Simulation summary

In2 O7 Si2 (space group C2/m) was studied in AFQMC on cohesion (against r2SCAN), where its change in cohesive energy on going from DFT to auxiliary-field QMC equals 0.03 eV/atom.

CrGeOS (space group R3m) was studied in r2SCAN+rVV10, where its average QTAIM charge of Cr equals 1.41 e, its average QTAIM charge of Ge equals 0.58 e, its average QTAIM charge of O equals -1.29 e and its average QTAIM charge of S equals -0.71 e.

Within r2SCAN, the (103) surface plane of Ir3 Ni4 (space group I4/mmm) (terminated by half a layer of Ir, with Ir and Ni beneath) is found to have a shift of the outer Ir atoms toward the vacuum, relative to the slab midplane of -0.13 Å.

The point defect La_Al in non-crystalline Al-O-N (42.9 at.% O and 14.3 at.% N, balance Al) (site average) was studied in r2SCAN (remark: the same calculation in HSE06 failed its lab check in oxides; a learned potential made the glass), where its (0/1+) defect level above the top of the valence band equals 0.29 eV and its (1−/0) defect level above the top of the valence band equals 3.84 eV.

Within r2SCAN, Co1 Mg2 Si2 (space group C2/m) is found to have an interband contribution to ε_2 at 3 eV of 16 and an interband contribution to ε_2 at 5 eV of 9.2.

Within r2SCAN+rVV10, non-crystalline Ta0.72Si0.21Ti0.07O2.36 (remark: a learned potential made the glass; this method failed its lab check; its conductivities tend to be low) is found to have an AF thermal conductivity at 300 K of 0.619 W/m·K and a thermal diffusivity α at 300 K of 0.305 mm²/s.

Within r2SCAN, Ag2 Al1 B1 S4 (space group I-4) is found to have an elastic shear modulus of 23.2 GPa, a modulus of elasticity of 63.6 GPa, a lateral contraction ratio ν of 0.37, a mass per unit volume of 4.25 g/cm³, a bulk modulus −V(∂P/∂V) of 82.6 GPa and a universal anisotropy of 0.42.

non-crystalline Ta0.58Bi0.34Ti0.08O2.12 was studied in r2SCAN+rVV10 (remark: a learned potential made the glass), where its ε_∞ equals 4.64 and its ε(0) equals 24.4.

R3m NiS(10-11) on P-421m BaS3(001) was studied in r2SCAN+rVV10, where its shortest interatomic distance across the interface equals 2.17 Å and its interface dipole equals 0.06 eV.

Within r2SCAN with HSE06 band edges, the point defect F_O in C2 Ca1 O6 Sr1 (space group Pmc21) (2b site (0.5, 0.15, 0.88), under growth conditions most favorable to the defect) is found to have a defect formation enthalpy with the Fermi energy at midgap of 2.37 eV.

Br1 P1 Zn2 (space group I-42d) was studied in PBEsol+U, where its calculated minimum direct band gap equals 1.869 eV.

Within r2SCAN, Mg4 Pt5 Ti1 (space group P4/mmm) is found to have a calculated band gap including spin-orbit coupling of 0.00 eV.

Within r2SCAN, Ni2RuIr (space group I-4m2) is found to have a density of states at the Fermi energy of 0.87 per eV per atom.

Hg1 S1 Se2 Zn2 (space group P3m1) was studied in TPSS, where its calculated widest gap in the density of states around E_F equals 0.216 eV and its calculated HOMO-LUMO gap equals 0.216 eV.

Within r2SCAN+DMFT at 600 K with a fixed double counting, Co4 Nd1 Th1 (space group Pmmm) (remark: 4f levels left out) is found to have a light transmittance τ_v (metal film, thickness 10 nm, DMFT) of 16 %, a paramagnetic gap from the DMFT optics calculation of 0.0 eV, a DMFT optical spectral weight below 0.5 eV relative to band theory of 95 %, a DMFT absorption coefficient at 5000 nm of 17.2 per μm, a 5000 nm optical reflectivity within DMFT of 75 % and a flat-surface solar absorptivity calculated by DMFT of 36.9 %.

Within r2SCAN, the (001) surface plane of Ca5 Rh2 (space group C2/c) (Ca-terminated, with Ca and CaRh beneath and, on the other side, Ca-terminated, with CaRh beneath) is found to have an avg. surface energy γ_s of 0.75 J/m^2 and an average of the principal surface stresses (mean of both faces, tension positive) of 0.9 N/m.

Within r2SCAN, Be3 Hg1 S2 Se2 (space group Pmm2) (ε_biax = -0.8% in the (001) plane) is found to have an E_strained − E_unstrained of 0.876 meV per atom and an average in-plane normal stress (+ tensile, − compressive) of -0.971 GPa.

Cu1 F2 Se6 (space group P-1) was studied in r2SCAN+rVV10, where its mean Cu Bader volume equals 13.9 Å3, its mean Se Bader volume equals 25.9 Å3 and its mean F Bader volume equals 14.6 Å3.

C5H5N3OS (space group P21/c) was studied in r2SCAN+rVV10, where its energy above the hull (EAH) equals 269 meV per atom, its cohesive energy (E_coh) equals 4.78 eV/atom and its mass per unit volume equals 1.58 g/cm³.

Within r2SCAN, Au1 Co1 Ta1 (space group Cmcm) is found to have a net spin moment of 0.00 μB/atom.

Within r2SCAN+rVV10 with HSE06 band edges, the point defect Fe_Zn in Cs1 Se3 Tb1 Zn1 (space group Cmcm) (remark: 4f levels left out) is found to have a (0/1+) defect level above the top of the valence band of 1.00 eV, a (0/1+) defect level below the bottom of the conduction band of 1.99 eV, a (1−/0) defect level above the top of the valence band of 1.94 eV and a (1−/0) defect level below the bottom of the conduction band of 1.05 eV.

The point defect Se_i in Y2MgSe4 spinel was studied in r2SCAN+rVV10 with HSE06 band edges, where its no-phonon line energy for electron trapping by the defect in charge state +1 equals 1.70 eV, its reorganization energy for electron capture by the q = +1 defect equals 0.40 eV, its peak emission energy E_em for electron capture at charge +1 (if radiative) equals 1.30 eV and its spectral width of the emission at T = 300 K (e⁻ capture, initial q = +1) equals 0.35 eV.

Sn1 Ti2 (space group I4/mmm) (+3.6% [001]/[100] shear strain) was studied in PET-OMAD-S (machine-learned potential), where its E_strained − E_unstrained equals 6.488 meV per atom and its stress in shear equals 3.227 GPa.

Li2 S4 Sc1 Y1 (space group P2/m) was studied in r2SCAN, where its energy above the hull (EAH) equals 13 meV per atom, its cohesive energy (E_coh) equals 4.95 eV/atom and its mass per unit volume equals 2.99 g/cm³.

Within r2SCAN, Al1 Au6 Sr2 (space group Fm-3m) is found to have an average QTAIM charge of Sr of 1.48 e, an average QTAIM charge of Au of -0.83 e and an average QTAIM charge of Al of 2.02 e.

Within r2SCAN+rVV10, In1 Sb3 (space group Amm2) is found to have an In 5s projected DOS at the Fermi level (states/eV per In atom) of 0.073, an In 5p projected DOS at the Fermi level (states/eV per In atom) of 0.13, a Sb 5s projected DOS at the Fermi level (states/eV per Sb atom) of 0.030 and a Sb 5p projected DOS at the Fermi level (states/eV per Sb atom) of 0.25.

NaCu3O2 (space group Ibam) was studied in r2SCAN, where its principal component of the electric field gradient at the sodium site equals -0.49 ×10²¹ V/m², its sodium electric field gradient (EFG) asymmetry parameter equals 0.62, its absolute value of the nuclear quadrupole coupling constant of sodium equals 1.24 MHz, its Na NQR frequency ν_NQR (highest line) equals 0.660 MHz, its principal component of the electric field gradient at the oxygen site equals -4.62 ×10²¹ V/m² and its oxygen electric field gradient (EFG) asymmetry parameter equals 0.53.

The (110) surface plane of Ca4 Li1 Na1 O2 Sb2 (space group I4/mmm) was studied in r2SCAN+rVV10 (remark: may be polar), where its specific surface energy equals 1.09 J/m^2.

Electrons in Tl2PbMo2O8 (space group R-3m) was studied in r2SCAN+SOC, where its thermopower at 300 K for a doping level of 1e+18 cm⁻³ equals -614 μV/K, its thermopower at 300 K for a doping level of 1e+19 cm⁻³ equals -415 μV/K, its thermopower at 300 K for a doping level of 1e+20 cm⁻³ equals -218 μV/K and its thermopower at 300 K for a doping level of 1e+21 cm⁻³ equals -47 μV/K.

Within r2SCAN, Ce2O2Te (space group I4/mmm) is found to have a conduction-band effective mass parallel to the ab plane of 0.87 m₀ and a c-axis electron effective mass of 3.9 m₀.

Within PBEsol+DMFT, Co2 Ga2 Se5 (space group P-3m1) (pressurized to 3 GPa) is found to have a long-time d-shell moment in the paramagnet (maximum over sites) of 0.870 Bohr magnetons, a largest equal-time local magnetic moment of any d shell of 1.556 Bohr magnetons and a ratio of the quasiparticle effective mass to the band mass of 3.224.

Within r2SCAN, NaTl2Cu2F6 (space group C2/m) is found to have a μ_0M of 0.066 T and a spin polarization ratio at the Fermi level of -100 %.